First-principles data

crystal & symmetry & theory & result \\
\hline
Li2GaAlSe2S2 & C2 & MACE-MPA-0 (machine-learned potential) & conventional cell volume 347.4 Å³; number of formula units Z 2 \\
Ca3Ag2AsP3 & Cm & PET-OMAD-S (machine-learned potential) & conventional cell volume 375.2 Å³; number of atoms in the cell 18; volume per atom 20.85 Å³ \\
Ga3AlPSb3 & Cm & WC & conventional cell volume (16 atoms) 430.5 Å³ \\
zinc-blende ZnS & F-43m & PBE+D3(BJ) & conventional cell volume 158.6 Å³; number of formula units Z 4; volume per atom 19.82 Å³ \\
PdV2O4 & Imma & PBE+U & conventional cell volume 333.5 Å³; number of atoms in the cell 28 \\
Ge2SnN4 & Pm & PET-OMat-S (machine-learned potential) & conventional cell volume 196.5 Å³; number of formula units Z 2 \\
Sc2HfN3 & Immm & rev-vdW-DF2 & conventional cell volume (12 atoms) 136.3 Å³ \\
NaMg2InSe4 & C2 & DFT-r2SCAN & conventional cell volume (Z = 2) 450.0 Å³ \\
C6H8F5NS & P-1 & r²SCAN+rVV10 & conventional cell volume (Z = 2) 409.1 Å³ \\
TiRh3IrAl & P4/mmm & DFT-r2SCAN & conventional cell volume 165.7 Å³; number of atoms in the cell 12 \\
o-HfO2 & Pca21 & DFT-PBEsol & conventional cell volume (12 atoms) 132.7 Å³; volume per atom 11.05 Å³ \\
Rb2CdF4 & I4/mmm & SevenNet-0 (machine-learned potential) & conventional cell volume (Z = 2) 287.1 Å³; volume per atom 20.51 Å³ \\